First-principles data

Task: estimate the r²SCAN result for HoOCl (P4/nmm).
Answer: cell volume V 99.24 Å³ and number of formula units Z 2

Q: What does PET-OMat-S (machine-learned potential) give for Gd₃Ag₃Si₂Ge (P6̄2m, no. 189)?
A: The cell volume V (Z = 1) is 189.6 Å³.